At the DFT-r2SCAN level, SrCdP2O7 (space group P21/c) shows a unit-cell volume of 602.4 Å³ and a number of atoms in the cell of 44.